Q: What does PBEsol give for Cd2MgS2Se4Zn3 [Cm, #8]?
A: The unit cell volume is 568.4 Å³ and the number of atoms in the cell is 24.

Task: estimate the r2SCAN result for CoGaMn [P-3m1, #164].
Answer: unit cell volume 76.38 Å³ and number of formula units Z 2

Q: What does r2SCAN give for PdRh2Sr6 [P-31m, #162]?
A: The unit cell volume (Z = 1) is 330.2 Å³.

Q: What does PBE give for CsCuO [Cmcm]?
A: The unit cell volume is 328.8 Å³ and the number of atoms in the cell is 12.

Q: What does r2SCAN give for GaPt2SbZr2 [Pmc2_1, #26]?
A: The unit cell volume is 225.4 Å³ and the number of atoms in the cell is 12.

Task: estimate the LDA result for ordered Mg0.25Zn0.75S0.75Se0.25 [R3m, #160].
Answer: unit cell volume (hexagonal axes, 24 atoms) 488.4 Å³

Q: What does PET-OMat-S (machine-learned potential) give for AsBGa2Sb2 [Imm2, #44]?
A: The unit cell volume (Z = 2) is 285.0 Å³.

Task: estimate the SevenNet-0 (machine-learned potential) result for Pb6SnTe7 [R-3, #148].
Answer: unit cell volume (hexagonal axes) 1472 Å³ and number of formula units Z 3

Task: estimate the SOGGA result for CaLaSi2 [Pmc2_1, #26].
Answer: unit cell volume 189.4 Å³ and number of atoms in the cell 8

Task: estimate the PBE result for wurtzite InSb.
Answer: unit cell volume 144.4 Å³ and number of atoms in the cell 4

Task: estimate the LDA result for Co3Zn [R-3m, #166].
Answer: unit cell volume (hexagonal axes, Z = 3) 126.3 Å³

Q: What does HSE06 give for Ca4ClHN2 [R-3m, #166]?
A: The unit cell volume (hexagonal axes, Z = 3) is 421.1 Å³.

Q: What does HSE06+D3 give for Hg5Te4S [R3m]?
A: The unit cell volume (hexagonal axes) is 951.0 Å³, the number of formula units Z is 3 and the volume per atom is 31.70 Å³.

Task: estimate the r2SCAN+rVV10 result for CuLa3Se7Sn [P6_3, #173].
Answer: unit cell volume (Z = 2) 628.3 Å³

Task: estimate the MACE-MPA-0 (machine-learned potential) result for Au2BiCo10In3 [Pmmm, #47].
Answer: unit cell volume 229.1 Å³ and number of formula units Z 1

Task: estimate the vdW-DF3-opt2 result for AgAuCu2Si4Sr2 [C222, #21].
Answer: unit cell volume 371.5 Å³ and number of formula units Z 2

Task: estimate the BLYP result for O6SnSr2Zr [Amm2, #38] (remark: doubtful).
Answer: unit cell volume (20 atoms) 296.6 Å³ and volume per atom 14.83 Å³

Q: What does HSE06 give for AgScTe2 [P-421m]?
A: The unit cell volume (8 atoms) is 214.2 Å³ and the volume per atom is 26.78 Å³.

Task: estimate the rVV10 result for TiAlTa2C4 [P2/m].
Answer: unit cell volume 86.59 Å³ and number of atoms in the cell 8

Task: estimate the rev-vdW-DF2 result for BaSr4 [R-3m].
Answer: unit cell volume (hexagonal axes, 15 atoms) 839.9 Å³ and volume per atom 55.99 Å³

Q: What does r2SCAN give for AuIn2Yb [Cmcm, #63]?
A: The unit cell volume (16 atoms) is 370.9 Å³ and the volume per atom is 23.18 Å³.

Task: estimate the r2SCAN result for Cd2GeO4 [I-42d, #122].
Answer: unit cell volume 402.6 Å³, number of atoms in the cell 28 and volume per atom 14.38 Å³

Q: What does r2SCAN give for CaCoO3 [Pm-3m]?
A: The unit cell volume is 51.40 Å³ and the number of atoms in the cell is 5.

Task: estimate the PET-OMat-S (machine-learned potential) result for MnNa2S2 [Ibam, #72] (remark: not the ground state).
Answer: unit cell volume 442.7 Å³ and number of atoms in the cell 20

Task: estimate the r2SCAN result for La2MgPtO6 [P21/c].
Answer: unit cell volume 249.6 Å³ and number of formula units Z 2

Q: What does PBE give for BaO6SrTi2 [Fm-3m, #225]?
A: The unit cell volume is 507.3 Å³ and the number of formula units Z is 4.

Q: What does PBEsol give for ordered AlP0.25Sb0.75 [Pmm2, #25]?
A: The unit cell volume is 214.5 Å³ and the number of atoms in the cell is 8.

Q: What does PET-OMat-S (machine-learned potential) give for Ca2CoPt3 [R-3m, #166] (remark: not the ground state)?
A: The unit cell volume (hexagonal axes) is 323.5 Å³ and the number of formula units Z is 3.

Q: What does CHGNet 0.3.0+D3(BJ) (machine-learned potential) give for Cd3Hg2S5 [Imm2]?
A: The unit cell volume is 511.4 Å³ and the number of formula units Z is 2.

Q: What does WC give for hexagonal CdS?
A: The unit cell volume (Z = 2) is 99.75 Å³ and the volume per atom is 24.94 Å³.

Task: estimate the PBEsol result for Pt7Si8Zr [Pm, #6].
Answer: unit cell volume 245.6 Å³ and number of atoms in the cell 16

Q: What does PET-OMAD-S (machine-learned potential) give for Mg5Ag [R32]?
A: The unit cell volume (hexagonal axes) is 367.9 Å³ and the number of atoms in the cell is 18.